First-principles data

Calculations on Pd$_{20}$Mn$_3$P$_6$ (No. 225) with DFT (r2SCAN) yield a G-modulus of 40.9 GPa, an elastic modulus (E) of 113 GPa, a negative ratio of transverse to axial strain of 0.39, a theoretical density of 9.53 g/cm3, an inverse volume compressibility of 169 GPa and an A$_U$ of 0.10. Calculations on Fe$_4$ScSi$_2$ (No. 58) with DFT (r2SCAN) yield a G-modulus of 81.3 GPa, an elastic modulus (E) of 204 GPa, a negative ratio of transverse to axial strain of 0.26, a theoretical density of 5.84 g/cm3, an inverse volume compressibility of 139 GPa and an A$_U$ of 0.91.